Within r2SCAN, Cs<sub>2</sub>AuSn (space group P-42m) is found to have a unit-cell volume (16 atoms) of 712.6 Å³.
AgCuIn2Te2S2 (space group Fmm2) was studied in N12, where its conventional cell volume (32 atoms) equals 854.3 Å³.
MgZnCdS<sub>2</sub>Se (space group Cc) was studied in PET-MAD-S 1.6 (machine-learned potential), where its unit-cell volume equals 562.6 Å³ and its number of atoms in the cell equals 24.
NaCaBi (space group Pnma) was studied in PBE, where its volume of the conventional unit cell equals 374.9 Å³ and its number of formula units Z equals 4.
Mo<sub>2</sub>Al (space group Cmcm) was studied in PBEsol, where its cell volume equals 181.6 Å³, its number of atoms in the cell equals 12 and its volume per atom equals 15.13 Å³.
Ca<sub>2</sub>Ag<sub>3</sub> (space group R-3m) was studied in r2SCAN, where its unit cell volume (hexagonal axes) equals 381.8 Å³ and its number of formula units Z equals 3.
ScHBrI (space group P3m1) was studied in r²SCAN+D3(BJ), where its unit-cell volume equals 344.4 Å³ and its number of atoms in the cell equals 16.
Within r2SCAN, IrSn<sub>4</sub> (space group Ccce) is found to have a unit cell volume (20 atoms) of 462.4 Å³.
Pb5CdSe6 (space group C2/m) was studied in MACE-MPA-0 (machine-learned potential), where its conventional cell volume (Z = 2) equals 697.6 Å³.
MgZnTe<sub>2</sub> (space group Pmn2<sub>1</sub>) was studied in AM05, where its volume of the unit cell equals 246.9 Å³ and its number of formula units Z equals 2.
La<sub>2</sub>Ga<sub>2</sub>Ge (space group Cmcm) was studied in r2SCAN, where its unit cell volume (20 atoms) equals 500.8 Å³.
MgIn₂SeSTe₂ (space group P1, No. 1) was studied in PBEsol, where its unit cell volume (Z = 1) equals 213.9 Å³ and its volume per atom equals 30.56 Å³.
Ti<sub>2</sub>Mn<sub>2</sub>Rh<sub>2</sub>GeSi (space group P-4m2) was studied in r2SCAN, where its unit cell volume equals 102.6 Å³, its number of formula units Z equals 1 and its volume per atom equals 12.83 Å³.
Sc<sub>3</sub>Mn<sub>3</sub>SiAs<sub>2</sub> (space group P-62m) was studied in r2SCAN, where its unit cell volume equals 148.0 Å³ and its number of atoms in the cell equals 9.
InAlTe<sub>3</sub> (space group Cc) was studied in r2SCAN, where its unit cell volume equals 698.6 Å³ and its number of formula units Z equals 4.
Within HSE06, Pt<sub>6</sub>ZnGa (space group Cmmm) is found to have a unit cell volume of 239.2 Å³ and a number of atoms in the cell of 16.
Within GFN1-xTB (tight binding), Sn<sub>7</sub>Ge (space group I-42m) (remark: doubtful) is found to have a unit cell volume of 343.0 Å³ and a number of atoms in the cell of 16.
Within HSE06, SnGe<sub>3</sub>O<sub>8</sub> (space group R-3) is found to have a unit cell volume (hexagonal axes) of 328.6 Å³, a number of formula units Z of 3 and a volume per atom of 9.127 Å³.
Within N12, LaPdBi2 (space group P4/nmm) is found to have a volume of the unit cell (8 atoms) of 212.1 Å³ and a volume per atom of 26.51 Å³.
stannite CCoTS was studied in PBE+D3 (remark: D3 may have made this false), where its volume of the conventional unit cell (Z = 2) equals 301.8 Å³.
Within r2SCAN, K<sub>6</sub>Li<sub>4</sub>Ba<sub>5</sub>Mg<sub>5</sub>H<sub>30</sub> (space group P1) is found to have a unit-cell volume (50 atoms) of 704.0 Å³ and a volume per atom of 14.08 Å³.
Within MACE-MPA-0 (machine-learned potential), wurtzite aluminum nitride (space group P6<sub>3</sub>mc) is found to have a volume of the conventional unit cell (4 atoms) of 42.71 Å³.
CsMgF3 (space group Pm-3m) was studied in PBEsol, where its unit cell volume (5 atoms) equals 72.82 Å³ and its volume per atom equals 14.56 Å³.
Within rVV10, Ga2Te2BrI (space group Cm) is found to have a unit cell volume of 410.6 Å³, a number of formula units Z of 2 and a volume per atom of 34.22 Å³.